DFT results

When Au₄AgPt (Cmmm, orthorhombic) is calculated with DFT (r2SCAN), the ε2^inter(0.5 eV) is 57, the ε2^inter(0.75 eV) is 31, the ε2^inter(1 eV) is 27, the ε2^inter(1.25 eV) is 17, the ε2^inter(1.5 eV) is 16 and the ε2^inter(2 eV) is 14.
We ran DFT (r2SCAN) on YbTl3 (Pm-3m) and found that its ε2^inter(0.5 eV) is 131, its ε2^inter(0.75 eV) is 97, its ε2^inter(1 eV) is 45, its ε2^inter(1.25 eV) is 33, its ε2^inter(1.5 eV) is 21 and its ε2^inter(2 eV) is 8.7.
When Ba2ScMg2Bi4 (C2/m) is calculated with r²SCAN+rVV10, the ε2^inter(0.5 eV) is 4.9, the ε2^inter(0.75 eV) is 3.6, the ε2^inter(1 eV) is 5.6, the ε2^inter(1.25 eV) is 6.5, the ε2^inter(1.5 eV) is 9.3 and the ε2^inter(2 eV) is 11.
We ran DFT (r2SCAN) on tetragonal U₃Si and found that its ε2^inter(3 eV) is 23 and its ε2^inter(5 eV) is 14.
We ran DFT (r2SCAN) on Zn₆Zr₂Ca (P6/mmm, hexagonal) and found that its ε2^inter(3 eV) is 8.2 and its ε2^inter(5 eV) is 11.
We ran DFT (r2SCAN) on Sn₂Ag₉Sr (R3̄m, rhombohedral) and found that its ε2^inter(3 eV) is 8.1 and its ε2^inter(5 eV) is 3.6.
We ran DFT (r2SCAN) on CuRh₃La₂P₄ (P4̄m2, tetragonal) and found that its ε2^inter(0.5 eV) is 62, its ε2^inter(0.75 eV) is 37, its ε2^inter(1 eV) is 25, its ε2^inter(1.25 eV) is 23, its ε2^inter(1.5 eV) is 17 and its ε2^inter(2 eV) is 10.
We ran r²SCAN+rVV10 on Bi₃Mg₇N₂ (Cmmm, orthorhombic) and found that its ε2^inter(0.5 eV) is 9.4, its ε2^inter(0.75 eV) is 7.2, its ε2^inter(1 eV) is 5.7, its ε2^inter(1.25 eV) is 3.8, its ε2^inter(1.5 eV) is 3.8 and its ε2^inter(2 eV) is 5.1.